Simulation summary

Within r2SCAN+rVV10, ordered BeTe0.8Se0.2 in I-4, No. 82 (temperature: 300) is found to have a highest principal lattice thermal conductivity (LTC) at room temperature from an r2SCAN phonon BTE calculation of 40.81 W m⁻¹ K⁻¹, a directionally averaged lattice thermal conductivity κl at room temperature for a monoisotopic composition (Peierls–Boltzmann equation, r2SCAN) of 59.99 W m⁻¹ K⁻¹, a four-phonon contribution to the total scattering rate of heat-carrying phonons at room temperature (BTE, r2SCAN) of 6.7 %, a thermal-conductivity-weighted median phonon mean free path at room temperature from r2SCAN BTE calculations of 171.1 nm, an a-axis lattice thermal conductivity at room temperature (r2SCAN, phonon BTE) of 40.34 W m⁻¹ K⁻¹ and a lattice thermal cond. κ_latt ∥ b (T = 300 K, r2SCAN, Boltzmann eq.) of 40.34 W m⁻¹ K⁻¹.
Within r2SCAN+rVV10, Ba2Pb(OH)6 in R-3, No. 148 is found to have a density of states effective mass for electrons of 2.3 m_0, an effective conduction band density of states (300 K) of 8.6e+19 cm^-3, an energy distance from the lowest conduction band to the next of 1.12 eV, a hole effective mass of 3.4 m_0, a valence-band density-of-states effective mass of 5.0 m_0 and a Nv at room temperature of 2.8e+20 cm^-3.
Within HSE06 hybrid DFT, Ti3Ru in Fm-3m, No. 225 (10 GPa) (remark: doubtful: the k-mesh, or the interpolation on it, may be too coarse) is found to have a density of states within about 0.2 eV of the Fermi energy of 0.483 states/eV per atom and a near-EF spin polarization of -0.68 %.
Ba2CePaN4 in P2/m, No. 10 was studied in r2SCAN meta-GGA, where its magnetization M equals 0.04 μB/atom.